DFT results

| formula | symmetry | functional | result |
|---|---|---|---|
| CaAu₂Si₂ | I4/mmm, tetragonal | HISS | unit cell volume 187.6 Å³; number of formula units Z 2 |
| CSe₂ | Pbcn, orthorhombic | rVV10 | cell volume V 342.6 Å³; number of formula units Z 4 |
| AgGaSnS₄ | I4̄, tetragonal | r²SCAN+rVV10 | cell volume V 330.8 Å³; number of formula units Z 2 |
| Ge₂PbC₃ | P3m1, trigonal | DFT-r2SCAN | conventional cell volume (Z = 1) 86.53 Å³ |
| Hg₂Zn₃Te₅ | Cm, monoclinic | Stillinger-Weber (force field) | unit cell volume 607.7 Å³; number of formula units Z 2 |
| CsIrS₂ | P3̄m1, trigonal | r²SCAN+SOC | unit cell volume 91.31 Å³; number of formula units Z 1 |
| VW₂Mo₃C₆ | P3m1, trigonal | DFT-r2SCAN | unit cell volume (12 atoms) 122.8 Å³; volume per atom 10.24 Å³ |
| ZrPtZn | P-62m | SevenNet-0 (machine-learned potential) | unit cell volume 159.5 Å³; number of atoms in the cell 9 |
| CsMgVO₄ | R3, rhombohedral | r²SCAN+rVV10 | volume of the unit cell (hexagonal axes) 412.0 Å³; number of atoms in the cell 21; volume per atom 19.62 Å³ |
| SrVSbO₆ | P1, triclinic | DFT-PBEsol | conventional cell volume 124.9 Å³; number of formula units Z 1 |
| Ga2Al5P4As3 | R3m | DFT-PBEsol | unit cell volume (hexagonal axes) 897.8 Å³; number of atoms in the cell 42 |
| Sm₂Ir₃PdSi₄ | P4̄m2, tetragonal | DFT-PBEsol | unit cell volume (10 atoms) 169.0 Å³ |
| NaCr₄VS₈ | Cm, monoclinic | DFT-r2SCAN | cell volume V 506.2 Å³; number of formula units Z 2; volume per atom 18.08 Å³ |
| Sn₂Zr₃CGe₄ | Imm2, orthorhombic | DFT-PBEsol | unit-cell volume (Z = 2) 502.7 Å³ |
| CoB | Pnma, orthorhombic | rVV10 | unit cell volume 62.53 Å³; number of atoms in the cell 8; volume per atom 7.816 Å³ |
| HfV₂ | I4/mmm, tetragonal | DFT-r2SCAN | volume of the conventional unit cell 103.9 Å³; number of formula units Z 2 |
| Ga₂Al₂BP₅ | R3m, rhombohedral | DFT-PBEsol | cell volume (hexagonal axes, Z = 3) 556.3 Å³ |
| LiCu₃ | R3̄m, rhombohedral | AM05 | volume of the unit cell (hexagonal axes) 137.9 Å³; number of atoms in the cell 12 |
| V2CrCo6Al3 | Immm | r²SCAN+rVV10 | unit cell volume 276.8 Å³; number of formula units Z 2 |
| half-Heusler YNiSb | - | BLYP | unit cell volume (Z = 4) 270.6 Å³; volume per atom 22.55 Å³ |
| Rb2SiH6 | Fm-3m | r²SCAN0 | conventional cell volume 527.4 Å³; number of atoms in the cell 36 |
| VSe | P-6m2 | DFT-PBEsol | unit cell volume (Z = 1) 29.90 Å³ |
| CaNi₂In₂ | C2/m, monoclinic | PET-OMat-S (machine-learned potential) | unit cell volume (10 atoms) 205.1 Å³ |
| RhNiPt₃ | Cm, monoclinic | MACE-MPA-0 (machine-learned potential) | cell volume V (Z = 2) 145.6 Å³ |